First-principles data

[HSEsol] LiNbI2Br4 (space group P1): volume of the unit cell (8 atoms) = 252.6 Å³
[PET-OMat-S (machine-learned potential)] Ni4CoAl5 (space group P4/mmm): volume of the unit cell = 119.4 Å³, number of atoms in the cell = 10
[DFT (PBEsol)] RuRh8 (space group I4/mmm): volume of the unit cell = 242.7 Å³, number of formula units Z = 2
[r2SCAN+rVV10] C11H10Cl2N2 (space group Cc): volume of the unit cell = 1035 Å³, number of atoms in the cell = 100, volume per atom = 10.35 Å³
[DFT (PBE)] W2Ni3Os3 (space group P-6m2): volume of the unit cell (Z = 1) = 108.3 Å³
[r2SCAN meta-GGA] LaPtPdAl2 (space group P4/nmm): volume of the unit cell = 195.9 Å³, number of formula units Z = 2, volume per atom = 19.59 Å³
[MACE-MPA-0 (machine-learned potential)] AgBPbO4 (space group I-4): volume of the unit cell = 204.3 Å³, number of atoms in the cell = 14, volume per atom = 14.59 Å³
[r2SCAN meta-GGA] CoIr (space group P4/mmm): volume of the unit cell (Z = 1) = 25.26 Å³
[r2SCAN meta-GGA] AgCuAl3 (space group P3m1): volume of the unit cell = 80.37 Å³, number of atoms in the cell = 5
[r2SCAN meta-GGA] Sc4PtCu2Ga (space group R-3m): volume of the unit cell (hexagonal axes) = 421.8 Å³, number of formula units Z = 3
[r2SCAN+U] MnP3O9 (space group P-1): volume of the unit cell (Z = 2) = 324.2 Å³
[GAM] NbW4Mo5 (space group P4/mmm): volume of the unit cell = 160.1 Å³, number of atoms in the cell = 10, volume per atom = 16.01 Å³